{"compound": "AgMo2O2(PO4)(P2O7)", "space_group": "P21/c", "method": "r2SCAN+U", "unit cell volume [Å³]": 1002, "number of formula units Z": 4}
{"compound": "Ba2Eu3Ge7", "space_group": "P-62m", "method": "PBE+U", "unit cell volume (12 atoms) [Å³]": 341.8}
{"compound": "Tl2Sn2S3", "space_group": "C2/c", "method": "r2SCAN+rVV10", "conventional cell volume [Å³]": 765.2, "number of atoms in the cell": 28, "volume per atom [Å³]": 27.33}
{"compound": "Mn4FeAl5", "space_group": "P4/m", "method": "r²SCAN", "unit cell volume [Å³]": 136.8, "number of formula units Z": 1}
{"compound": "Sc4NS3", "space_group": "Cmmm", "method": "r²SCAN", "unit cell volume (16 atoms) [Å³]": 258.0}
{"compound": "MgAl6Te2", "space_group": "P-4m2", "method": "GGA-PBEsol", "conventional cell volume (Z = 1) [Å³]": 199.6}
{"compound": "CsYMg8", "space_group": "C2/m", "method": "GGA-PBE", "unit cell volume [Å³]": 601.6, "number of formula units Z": 2}
{"compound": "Zn2MoO4", "space_group": "C2/c", "method": "GGA-PBEsol", "conventional cell volume [Å³]": 367.5, "number of atoms in the cell": 28}
{"compound": "Sc3HfAg4", "space_group": "P4/mmm", "method": "HSE03+SOC", "conventional cell volume [Å³]": 161.1, "number of formula units Z": 1}
{"compound": "BiCrGeO5", "space_group": "P-1", "method": "r2SCAN+U", "unit cell volume [Å³]": 194.2, "number of formula units Z": 2, "volume per atom [Å³]": 12.14}
{"compound": "TaPtNi2Al4", "space_group": "R3m", "method": "GGA-PBEsol", "unit cell volume (hexagonal axes) [Å³]": 340.0, "number of atoms in the cell": 24}
{"compound": "Sc3Br2ClI6", "space_group": "Cm", "method": "rVV10", "unit-cell volume (Z = 2) [Å³]": 980.9}
{"compound": "AgZnCdTlS4", "space_group": "C2", "method": "r²SCAN", "cell volume V (16 atoms) [Å³]": 382.3}
{"compound": "HgIrCl6", "space_group": "C2", "method": "r2SCAN+D3(BJ)", "unit cell volume (16 atoms) [Å³]": 401.9}
{"compound": "MnSiO3", "space_group": "R-3", "method": "GGA-PBEsol", "conventional cell volume (hexagonal axes) [Å³]": 281.6, "number of atoms in the cell": 30, "volume per atom [Å³]": 9.386}
{"compound": "MnCoGe", "space_group": "Pnma", "method": "GGA-PBEsol", "conventional cell volume [Å³]": 148.2, "number of formula units Z": 4}
{"compound": "Ta2Sb", "space_group": "P4/nmm", "method": "r2SCAN+rVV10", "cell volume V [Å³]": 126.1, "number of atoms in the cell": 6}
{"compound": "IrSn2", "space_group": "Fm-3m", "method": "GGA-PBE", "unit-cell volume (Z = 4) [Å³]": 269.4, "volume per atom [Å³]": 22.45}
{"compound": "Mg2SSe", "space_group": "P-4m2", "method": "GGA-PBE", "unit cell volume [Å³]": 101.9, "number of formula units Z": 1, "volume per atom [Å³]": 25.49}
{"compound": "CoRh2SeS3", "space_group": "R-3m", "method": "SevenNet-0 (machine-learned potential)", "volume of the unit cell (hexagonal axes) [Å³]": 712.0, "number of formula units Z": 6}
{"compound": "Hf3Ru2Au", "space_group": "P4/mmm", "method": "SG4", "cell volume (6 atoms) [Å³]": 104.0}
{"compound": "UB6O12", "space_group": "R-3", "method": "r²SCAN", "unit cell volume (hexagonal axes) [Å³]": 656.6, "number of formula units Z": 3}
{"compound": "Cs3RbS2", "space_group": "P-4m2", "method": "SevenNet-l3i5 (machine-learned potential)", "unit cell volume [Å³]": 272.7, "number of atoms in the cell": 6}
{"compound": "BeAl7", "space_group": "Fm-3m", "method": "r²SCAN", "unit-cell volume [Å³]": 483.8, "number of formula units Z": 4}